At the EAM (force field) level, B20 PdAl shows a cell volume of 128.7 Å³, a number of formula units Z of 4 and a volume per atom of 16.09 Å³.
At the r²SCAN level, Y2Pt6Si (space group R-3m) shows a unit cell volume (hexagonal axes, 27 atoms) of 475.8 Å³.
According to GGA-PBEsol, Na3LiScNbN4 (space group Pm, no. 6) has a cell volume (Z = 1) of 153.6 Å³.
According to HSE, Ga3AlN2SbP (space group Cm, no. 8) has a unit cell volume of 268.3 Å³ and a number of atoms in the cell of 16.
According to PET-OMat-S (machine-learned potential), Mo2CoCu (space group Pmm2, no. 25) has a unit cell volume (Z = 1) of 53.31 Å³.
At the MACE-MPA-0 (machine-learned potential) level, Ag8As (space group I4/mmm) shows a conventional cell volume of 325.6 Å³ and a number of formula units Z of 2.
At the r²SCAN level, MoCu (space group Pmma) shows a unit cell volume of 54.43 Å³ and a number of formula units Z of 2.
According to r²SCAN, RhNiP (space group P4/nmm) has a unit cell volume of 71.08 Å³ and a number of formula units Z of 2.
At the SevenNet-0 (machine-learned potential) level, FeRh2Al3 (space group P4/mmm) shows a cell volume V (6 atoms) of 78.27 Å³ and a volume per atom of 13.04 Å³.
At the HSE level, Rh2AgZn3 (space group Cmmm, no. 65) shows a volume of the unit cell (12 atoms) of 168.9 Å³.
According to r2SCAN+rVV10, Na3ScI4Br2 (space group C2, no. 5) has a cell volume of 676.0 Å³ and a number of formula units Z of 2.
According to PBE0, isoferroplatinum (FePt3) has a unit cell volume (Z = 1) of 59.00 Å³.
According to PET-OMat-S (machine-learned potential), ThGeO4 (space group I41/a) has a cell volume V (Z = 4) of 312.6 Å³.
At the PET-OMAD-S (machine-learned potential) level, AlCu (space group I4_1/amd, no. 141) shows a conventional cell volume (8 atoms) of 105.0 Å³.
At the GGA-PBEsol level, TaWCo3 (space group Cc, no. 9) shows a unit cell volume of 252.0 Å³, a number of atoms in the cell of 20 and a volume per atom of 12.60 Å³.
At the GGA-PBEsol level, MgZn2S2Se (space group I4mm, no. 107) shows a unit cell volume of 219.3 Å³, a number of formula units Z of 2 and a volume per atom of 18.27 Å³.